We ran r2SCAN meta-GGA on YTa6Sn6 in P6/mmm and found that its bulk elastic modulus is 138 GPa.
We ran r2SCAN meta-GGA on Mg4Pd2PtAu in R-3m and found that its Pd-4d N(E_F) per eV per Pd atom is 0.18, its Pt-5d N(E_F) per eV per Pt atom is 0.21 and its Au-5d N(E_F) per eV per Au atom is 0.063.
When tantalum-nickel glass (51 at.% Ta and 49 at.% Ni) is calculated with r2SCAN meta-GGA (remark: a learned potential made the glass; this method failed its lab check), the total thermal conductivity k (600 K) is 10.0 W/m·K.
We ran r2SCAN meta-GGA on Cs2TcF6 in P-3m1 and found that its linear pressure coefficient of E_g is -14.4 meV/GPa, its calculated band-gap deformation potential dE_g/d ln V is 0.36 eV, its calculated direct-gap volume deformation potential a_V is 0.33 eV, its slope of ln(magnetic moment) vs. ln(volume) is 0.01 and its inverse volume compressibility is 24.9 GPa.
We ran r2SCAN+rVV10 on SnGe2Se3 in P3m1 and found that its calculated lowest direct energy gap with spin–orbit effects is 0.34 eV.
When C10H12O4S in P21 is calculated with r2SCAN+rVV10, the V_zz at the S nucleus is -1.22 ×10²¹ V/m², the EFG asymmetry parameter η at the S site is 0.65, the modulus of the sulfur nuclear quadrupole coupling e²Qq/h is 2.05 MHz and the highest pure quadrupole resonance frequency of sulfur is 1.09 MHz.
When LaZrSi3 in P63/mmc is calculated with DFT (PBEsol), the bulk elastic modulus is 105 GPa.
When Y2CrN in R-3m (+3% (0001) biaxial strain, out-of-plane dimension fixed) is calculated with SevenNet-l3i5 (machine-learned potential), the lowest zone-center optical phonon frequency (negative if imaginary) is 85.20 cm^-1.
When HfSnSi4CGe5 in R3 is calculated with MACE-MPA-0 (machine-learned potential) (remark: doubtful: it relaxed to a cell whose proportions differ from the given one's by over 8%), the elastic modulus C11 is 18.47 GPa, the elastic modulus C12 is 78.00 GPa, the elastic modulus C13 is 48.96 GPa, the elastic modulus C33 is 100.8 GPa and the elastic modulus C44 is -11.12 GPa.
We ran r2SCAN+rVV10 on FePt2 (10-10) in P-62m (6.4 Å thick film) and found that its vacuum work function is 5.17 eV.
When Zr2CO (10-14) in R-3m (Zr2CO termination above Zr2CO) is calculated with r2SCAN meta-GGA, the tensile surface stress τ averaged over in-plane directions is 3.0 N/m.
We ran r2SCAN+rVV10 on C6H12N2O7Te in P-1 and found that its V_zz at the Te nucleus is 4.16 ×10²¹ V/m² and its EFG asymmetry parameter η at the Te site is 0.92.
We ran r2SCAN meta-GGA on Sc4Zr2S9 in P-3c1 and found that its average volume per atom is 21.3 Å³ per atom.
When V2NiSi in P4/mmm is calculated with r2SCAN meta-GGA, the ε′(633 nm) is -3.0 and the imaginary part of the dielectric function at 633 nm is 23.
When Pd7InSe2 in I4/mmm is calculated with r2SCAN meta-GGA, the average volume per atom is 16.9 Å³ per atom.
We ran r2SCAN meta-GGA on Y2CuTiS5 in Cmc21 and found that its effective mass of electrons is 5.80 m₀.